Q: What does r2SCAN shifted to the HSE06 gap give for intermetallic ZrIrBi [F-43m]?
A: The zero-frequency electronic refractive index is 4.07, the electronic part of the relative permittivity (εel) is 16.6, the index of refraction n for 589 nm light is 4.78, the optical absorption edge at 1 μm⁻¹ (direct transitions only) is 0.96 eV, the computed excess of the optical onset over the energy gap is 0.05 eV and the optical absorption edge at 10 μm⁻¹ (direct transitions only) is 2.02 eV.

Q: What does r2SCAN+U shifted to the HSE06 gap give for Pb2CoPuO6 (lead cobalt plutonium oxide) [C2/m]?
A: The zero-frequency electronic refractive index is 2.55, the electronic part of the relative permittivity (εel) is 6.49, the index of refraction n for 589 nm light is 2.90, the Δn(λ → ∞) is 0.100, the birefringence value (Δn) at λ = 589 nm is 0.138 and the optical absorption edge at 1 μm⁻¹ (direct transitions only) is 2.04 eV.

Task: estimate the r2SCAN+U shifted to the HSE06 gap result for VP3O9 (vanadium(III) metaphosphate) [P212121].
Answer: zero-frequency electronic refractive index 1.64, electronic part of the relative permittivity (εel) 2.68, index of refraction n for 589 nm light 1.65, Δn(λ → ∞) 0.032, birefringence value (Δn) at λ = 589 nm 0.037 and V-number 53

Task: estimate the r2SCAN+U shifted to the HSE06 gap result for Li3NiOF3 [P4/mmm].
Answer: zero-frequency electronic refractive index 1.61, electronic part of the relative permittivity (εel) 2.59, index of refraction n for 589 nm light 1.63, Δn(λ → ∞) 0.120, birefringence value (Δn) at λ = 589 nm 0.137 and V-number 41

Task: estimate the r2SCAN+rVV10 shifted to the HSE06 gap result for CsNaPH [P3m1].
Answer: zero-frequency electronic refractive index 2.08, electronic part of the relative permittivity (εel) 4.35, index of refraction n for 589 nm light 2.36, Δn(λ → ∞) 0.055, birefringence value (Δn) at λ = 589 nm 0.229 and optical absorption edge at 1 μm⁻¹ (direct transitions only) 2.16 eV

Task: estimate the r2SCAN+U+rVV10 shifted to the HSE06 gap result for Rb3Tl3CoBr8 (rubidium thallium cobalt bromide) [R-3m].
Answer: zero-frequency electronic refractive index 1.81, electronic part of the relative permittivity (εel) 3.29, index of refraction n for 589 nm light 1.86, Δn(λ → ∞) 0.033, birefringence value (Δn) at λ = 589 nm 0.041 and V-number 23

Q: What does r2SCAN+U+rVV10 shifted to the HSE06 gap give for CsTi2Cl7 (cesium titanium chloride) [P2/c]?
A: The zero-frequency electronic refractive index is 1.87, the electronic part of the relative permittivity (εel) is 3.49, the index of refraction n for 589 nm light is 1.92, the Δn(λ → ∞) is 0.097, the birefringence value (Δn) at λ = 589 nm is 0.115 and the V-number is 21.

Q: What does r2SCAN+rVV10 shifted to the HSE06 gap give for C13H10N2O3 [P-1]?
A: The zero-frequency electronic refractive index is 1.87, the electronic part of the relative permittivity (εel) is 3.49, the index of refraction n for 589 nm light is 1.99, the Δn(λ → ∞) is 0.463, the birefringence value (Δn) at λ = 589 nm is 0.685 and the optical absorption edge at 1 μm⁻¹ (direct transitions only) is 2.84 eV.

Task: estimate the r2SCAN+rVV10 shifted to the HSE06 gap result for Cs4PdP2Se8 [P21/c].
Answer: zero-frequency electronic refractive index 2.20, electronic part of the relative permittivity (εel) 4.83, index of refraction n for 589 nm light 2.36, Δn(λ → ∞) 0.196, birefringence value (Δn) at λ = 589 nm 0.262 and optical absorption edge at 1 μm⁻¹ (direct transitions only) 2.47 eV

Task: estimate the r2SCAN shifted to the HSE06 gap result for TaMnFeGe (tantalum manganese iron germanide) [F-43m].
Answer: zero-frequency electronic refractive index 4.46, electronic part of the relative permittivity (εel) 19.9, index of refraction n for 589 nm light 5.44, optical absorption edge at 1 μm⁻¹ (direct transitions only) 1.98 eV, computed excess of the optical onset over the energy gap 0.68 eV and optical absorption edge at 10 μm⁻¹ (direct transitions only) 2.38 eV

Task: estimate the r2SCAN+U+rVV10 shifted to the HSE06 gap result for CsCuMnCl5 (cesium copper manganese chloride) [C2/c].
Answer: zero-frequency electronic refractive index 2.08, electronic part of the relative permittivity (εel) 4.33, index of refraction n for 589 nm light 1.52, Δn(λ → ∞) 0.313, birefringence value (Δn) at λ = 589 nm 0.982 and optical absorption edge at 1 μm⁻¹ (direct transitions only) 1.46 eV

Q: What does r2SCAN+rVV10 shifted to the HSE06 gap give for KLaP2Se6 [P21/c]?
A: The zero-frequency electronic refractive index is 2.52, the electronic part of the relative permittivity (εel) is 6.36, the index of refraction n for 589 nm light is 2.71, the Δn(λ → ∞) is 0.141, the birefringence value (Δn) at λ = 589 nm is 0.172 and the V-number is 9.7.

Task: estimate the r2SCAN shifted to the HSE06 gap result for Gd2UO6 (gadolinium uranium oxide) [Immm].
Answer: zero-frequency electronic refractive index 2.30, electronic part of the relative permittivity (εel) 5.27, index of refraction n for 589 nm light 2.39, Δn(λ → ∞) 0.047, birefringence value (Δn) at λ = 589 nm 0.051 and V-number 17

Q: What does r2SCAN+U shifted to the HSE06 gap give for La2MnCrO6 (lanthanum manganese chromium oxide) [P21/c]?
A: The zero-frequency electronic refractive index is 2.23, the electronic part of the relative permittivity (εel) is 4.98, the index of refraction n for 589 nm light is 2.34, the Δn(λ → ∞) is 0.057, the birefringence value (Δn) at λ = 589 nm is 0.086 and the optical absorption edge at 1 μm⁻¹ (direct transitions only) is 2.57 eV.

Q: What does r2SCAN+rVV10 shifted to the HSE06 gap give for Cs3Ge2Br3Cl4 [Imm2]?
A: The zero-frequency electronic refractive index is 2.12, the electronic part of the relative permittivity (εel) is 4.50, the index of refraction n for 589 nm light is 2.32, the Δn(λ → ∞) is 0.429, the birefringence value (Δn) at λ = 589 nm is 0.584 and the optical absorption edge at 1 μm⁻¹ (direct transitions only) is 1.76 eV.

Q: What does r2SCAN shifted to the HSE06 gap give for Ca(NH2)2 [P21/c]?
A: The zero-frequency electronic refractive index is 1.66, the electronic part of the relative permittivity (εel) is 2.75, the index of refraction n for 589 nm light is 1.68, the Δn(λ → ∞) is 0.023, the birefringence value (Δn) at λ = 589 nm is 0.025 and the V-number is 42.

Task: estimate the r2SCAN shifted to the HSE06 gap result for Ag2NiTi2S6 (silver nickel titanium sulfide) [P-31m].
Answer: zero-frequency electronic refractive index 3.54, electronic part of the relative permittivity (εel) 12.5, index of refraction n for 589 nm light 3.92, Δn(λ → ∞) 0.370, birefringence value (Δn) at λ = 589 nm 0.958 and optical absorption edge at 1 μm⁻¹ (direct transitions only) 1.53 eV

Task: estimate the r2SCAN shifted to the HSE06 gap result for K2IrH2F8 [P21/c].
Answer: zero-frequency electronic refractive index 1.48, electronic part of the relative permittivity (εel) 2.20, index of refraction n for 589 nm light 1.50, Δn(λ → ∞) 0.052, birefringence value (Δn) at λ = 589 nm 0.069 and optical absorption edge at 1 μm⁻¹ (direct transitions only) 2.48 eV

Task: estimate the r2SCAN+rVV10 shifted to the HSE06 gap result for Tl2PuBr2Cl4 [C2/m].
Answer: zero-frequency electronic refractive index 2.01, electronic part of the relative permittivity (εel) 4.04, index of refraction n for 589 nm light 2.11, Δn(λ → ∞) 0.069, birefringence value (Δn) at λ = 589 nm 0.121 and optical absorption edge at 1 μm⁻¹ (direct transitions only) 2.25 eV

Q: What does r2SCAN+rVV10 shifted to the HSE06 gap give for KPbTbBr6 (potassium lead terbium bromide) [P-31c]?
A: The zero-frequency electronic refractive index is 1.88, the electronic part of the relative permittivity (εel) is 3.54, the index of refraction n for 589 nm light is 1.94, the Δn(λ → ∞) is 0.049, the birefringence value (Δn) at λ = 589 nm is 0.058 and the V-number is 22.

Q: What does r2SCAN+U shifted to the HSE06 gap give for V4Si4O13 [P-1]?
A: The zero-frequency electronic refractive index is 2.09, the electronic part of the relative permittivity (εel) is 4.37, the index of refraction n for 589 nm light is 1.70, the Δn(λ → ∞) is 0.443, the birefringence value (Δn) at λ = 589 nm is 0.821 and the optical absorption edge at 1 μm⁻¹ (direct transitions only) is 1.15 eV.

Q: What does r2SCAN shifted to the HSE06 gap give for Li5Nb6O18 (lithium niobium oxide) [P1]?
A: The zero-frequency electronic refractive index is 2.19, the electronic part of the relative permittivity (εel) is 4.81, the index of refraction n for 589 nm light is 2.32, the Δn(λ → ∞) is 0.091, the birefringence value (Δn) at λ = 589 nm is 0.148 and the optical absorption edge at 1 μm⁻¹ (direct transitions only) is 2.40 eV.

Q: What does r2SCAN+U shifted to the HSE06 gap give for Rb4UBr7 (rubidium uranium bromide) [C2/m]?
A: The zero-frequency electronic refractive index is 1.65, the electronic part of the relative permittivity (εel) is 2.72, the index of refraction n for 589 nm light is 1.70, the Δn(λ → ∞) is 0.026, the birefringence value (Δn) at λ = 589 nm is 0.059 and the optical absorption edge at 1 μm⁻¹ (direct transitions only) is 2.66 eV.

Task: estimate the r2SCAN+U shifted to the HSE06 gap result for Mn2PaTaO8 [Imm2].
Answer: zero-frequency electronic refractive index 2.45, electronic part of the relative permittivity (εel) 6.02, index of refraction n for 589 nm light 2.90, Δn(λ → ∞) 0.224, birefringence value (Δn) at λ = 589 nm 1.025 and optical absorption edge at 1 μm⁻¹ (direct transitions only) 1.91 eV

Q: What does r2SCAN shifted to the HSE06 gap give for CeYS3 (cerium yttrium sulfide) [Pnma]?
A: The zero-frequency electronic refractive index is 2.56, the electronic part of the relative permittivity (εel) is 6.55, the index of refraction n for 589 nm light is 2.57, the Δn(λ → ∞) is 0.138, the birefringence value (Δn) at λ = 589 nm is 0.132 and the optical absorption edge at 1 μm⁻¹ (direct transitions only) is 1.59 eV.

Q: What does r2SCAN+rVV10 shifted to the HSE06 gap give for Ba2GeSe2S2 [P21/m]?
A: The zero-frequency electronic refractive index is 2.29, the electronic part of the relative permittivity (εel) is 5.22, the index of refraction n for 589 nm light is 2.40, the Δn(λ → ∞) is 0.109, the birefringence value (Δn) at λ = 589 nm is 0.129 and the V-number is 14.

Task: estimate the r2SCAN shifted to the HSE06 gap result for Cs2K2IrO4 [C2/m].
Answer: zero-frequency electronic refractive index 1.91, electronic part of the relative permittivity (εel) 3.63, index of refraction n for 589 nm light 2.00, Δn(λ → ∞) 0.226, birefringence value (Δn) at λ = 589 nm 0.273 and optical absorption edge at 1 μm⁻¹ (direct transitions only) 2.40 eV

Q: What does r2SCAN+U shifted to the HSE06 gap give for CaCrAmO4 (calcium chromium americium oxide) [P-1]?
A: The zero-frequency electronic refractive index is 2.10, the electronic part of the relative permittivity (εel) is 4.39, the index of refraction n for 589 nm light is 2.16, the Δn(λ → ∞) is 0.059, the birefringence value (Δn) at λ = 589 nm is 0.069 and the V-number is 17.

Task: estimate the r2SCAN shifted to the HSE06 gap result for Sr4MgSi2N6 [Fddd].
Answer: zero-frequency electronic refractive index 2.14, electronic part of the relative permittivity (εel) 4.58, index of refraction n for 589 nm light 2.22, Δn(λ → ∞) 0.014, birefringence value (Δn) at λ = 589 nm 0.022 and V-number 18

Task: estimate the r2SCAN shifted to the HSE06 gap result for CaCd2NpO6 (calcium cadmium neptunium oxide) [R3].
Answer: zero-frequency electronic refractive index 2.03, electronic part of the relative permittivity (εel) 4.13, index of refraction n for 589 nm light 2.08, Δn(λ → ∞) 0.032, birefringence value (Δn) at λ = 589 nm 0.035 and V-number 28

Q: What does r2SCAN shifted to the HSE06 gap give for Sr2VO3(PO4) [Cm]?
A: The zero-frequency electronic refractive index is 1.74, the electronic part of the relative permittivity (εel) is 3.03, the index of refraction n for 589 nm light is 1.77, the Δn(λ → ∞) is 0.043, the birefringence value (Δn) at λ = 589 nm is 0.043 and the V-number is 34.

Task: estimate the r2SCAN shifted to the HSE06 gap result for ScIrF6 (scandium iridium fluoride) [R-3].
Answer: zero-frequency electronic refractive index 1.63, electronic part of the relative permittivity (εel) 2.65, index of refraction n for 589 nm light 1.65, Δn(λ → ∞) 0.022, birefringence value (Δn) at λ = 589 nm 0.025 and V-number 45